With MACE-MPA-0 (machine-learned potential), we obtain for Si₃C in #63 (remark: doubtful: it relaxed to a cell whose proportions differ from the given one's by over 8%) a cell volume V of 235.6 Å³ and a number of atoms in the cell of 16.
With EAM (force field), we obtain for FePdNi₂ in #139 a unit cell volume of 97.77 Å³ and a number of formula units Z of 2.
With r²SCAN+rVV10, we obtain for InBi₂Te in #123 a cell volume (Z = 1) of 127.9 Å³.
Calculations on Zr₃TaC₂ in #12 with DFT (PBEsol) yield a conventional cell volume of 380.5 Å³ and a number of formula units Z of 4.
Calculations on Ag6Al in C2/m with MACE-MPA-0 (machine-learned potential) yield a unit cell volume (Z = 2) of 245.9 Å³.
Calculations on MnNiGe in #194 with DFT-LDA yield a volume of the unit cell of 69.05 Å³ and a number of formula units Z of 2.
With hybrid DFT (HSE06), we obtain for Sr₂MgIn₃ in #8 a conventional cell volume of 363.6 Å³ and a number of atoms in the cell of 12.
With DFT (r2SCAN), we obtain for In2BN2P in Imm2 a unit-cell volume of 171.1 Å³ and a number of formula units Z of 2.